Within r²SCANh, Ba4 O10 Ti3 (Fmm2) is found to have a unit cell volume (Z = 4) of 945.2 Å³.
Within GGA-PBE, L12 LaPb₃ (Pm-3m) is found to have a unit cell volume (Z = 1) of 123.4 Å³.
tetragonal rutile vanadium dioxide was studied in MACE-MPA-0 (machine-learned potential) (remark: doubtful: it relaxed to a cell whose proportions differ from the given one's by over 8%), where its unit cell volume (Z = 2) equals 62.02 Å³ and its volume per atom equals 10.34 Å³.
Ba1 Br1 Ca1 Sb1 (R-3m) was studied in r²SCAN, where its unit cell volume (hexagonal axes, 24 atoms) equals 931.2 Å³.
Within r²SCAN, Al4 As1 B2 N5 (P3m1) is found to have a unit cell volume (12 atoms) of 129.4 Å³ and a volume per atom of 10.78 Å³.
Within HSE, As1 B3 In2 P4 (R3m) is found to have a unit cell volume (hexagonal axes, 30 atoms) of 511.2 Å³.
Ag1 Cs1 Te3 Th1 (Cmcm) was studied in r²SCAN, where its unit cell volume (Z = 4) equals 917.8 Å³ and its volume per atom equals 38.24 Å³.
B3 beryllium selenide was studied in r²SCAN+rVV10, where its unit cell volume (Z = 4) equals 136.4 Å³.
MgC₂ (magnesium acetylide) (I4/mmm) was studied in DFT-LDA, where its unit cell volume equals 69.15 Å³, its number of atoms in the cell equals 6 and its volume per atom equals 11.52 Å³.
Within r²SCAN, rutile SnO2 (P42/mnm) is found to have a unit cell volume of 72.86 Å³ and a number of formula units Z of 2.
CdCN2 (R-3m) was studied in AM05, where its unit cell volume (hexagonal axes, 12 atoms) equals 104.8 Å³ and its volume per atom equals 8.732 Å³.
Cl10 Co1 Gd6 (P-1) was studied in r²SCAN+rVV10, where its unit cell volume (17 atoms) equals 468.0 Å³.
Cl4 F2 In2 Np1 (C2/m) was studied in r²SCAN+rVV10, where its unit cell volume (18 atoms) equals 452.3 Å³.
Within r²SCAN+rVV10, Ca1 Ge3 (R-3m) is found to have a unit cell volume (hexagonal axes, 24 atoms) of 555.1 Å³.
AgReO₄ (silver perrhenate) (I4₁/a) was studied in r²SCAN, where its unit cell volume equals 332.4 Å³ and its number of formula units Z equals 4.
Cd4 S1 Te3 (R3m) was studied in GGA-PBEsol, where its unit cell volume (hexagonal axes, 24 atoms) equals 761.5 Å³ and its volume per atom equals 31.73 Å³.
Within HISS+SOC, Ga2 La1 Ni4 Y1 (P-6m2) is found to have a unit cell volume (8 atoms) of 136.3 Å³.
Rh2WO6 (P42/mnm) was studied in r²SCAN+SOC, where its unit cell volume equals 194.1 Å³ and its number of atoms in the cell equals 18.
Within HSE, Li1 Lu1 O8 W2 (P2/c) is found to have a unit cell volume (24 atoms) of 288.0 Å³.
Fe1 Ge1 Mn1 (P4/nmm) was studied in r²SCAN, where its unit cell volume equals 81.18 Å³ and its number of atoms in the cell equals 6.
SrY₂O₄ (strontium yttrium oxide) (Pnma) was studied in r²SCAN, where its unit cell volume (28 atoms) equals 409.4 Å³ and its volume per atom equals 14.62 Å³.
Within r²SCAN+U, Cu3 O6 V1 (Cmc2₁) is found to have a unit cell volume of 501.6 Å³ and a number of formula units Z of 4.
Within GGA-PBEsol, Ba1 Cs2 S4 Zn2 (C2/m) is found to have a unit cell volume (18 atoms) of 521.6 Å³.
Within MACE-MPA-0 (machine-learned potential), Al2 Co1 Ni3 (P2/m) is found to have a unit cell volume of 69.61 Å³, a number of formula units Z of 1 and a volume per atom of 11.60 Å³.
C1 N1 Ti2 (R-3m) was studied in GGA-PBEsol, where its unit cell volume (hexagonal axes, 12 atoms) equals 115.0 Å³ and its volume per atom equals 9.586 Å³.
Mo1 O8 Pb1 Sr1 W1 (I-4) was studied in r²SCAN, where its unit cell volume equals 356.1 Å³ and its number of formula units Z equals 2.
Within r²SCAN, Pt1 Si4 W1 (Cmce) is found to have a unit cell volume of 717.1 Å³, a number of formula units Z of 8 and a volume per atom of 14.94 Å³.
Cd1 Mg1 S3 Se1 Zn2 (Cm) was studied in r²SCAN+rVV10, where its unit cell volume equals 355.8 Å³ and its number of formula units Z equals 2.
Within r²SCAN, Cu2 Eu3 Se4 (Pnnm) is found to have a unit cell volume (Z = 2) of 450.5 Å³.
Ag1 B2 Cu1 Se4 (I-4) was studied in MS1, where its unit cell volume equals 287.6 Å³, its number of formula units Z equals 2 and its volume per atom equals 17.98 Å³.
Au1 In1 Ni2 (P4/mmm) was studied in r²SCAN, where its unit cell volume (4 atoms) equals 57.44 Å³.
Within DFT-LDA, NbP (niobium phosphide) (P-6m2) is found to have a unit cell volume (2 atoms) of 30.69 Å³ and a volume per atom of 15.34 Å³.